First-principles data

Task: estimate the PET-MAD, harmonic, at constant volume, on a structure that the potential relaxed and DFT didn't result for monoclinic Au2Al3Si5 (space group P2/c, #13).
Answer: harmonic heat capacity at 298 K by a learned potential 215 J/(mol K)

Task: estimate the PET-OMat, harmonic, at constant volume, on a structure that the potential relaxed and DFT didn't result for K4FeTe3 (space group P21/m).
Answer: harmonic heat capacity at 298 K by a learned potential 195.2 J/(mol K)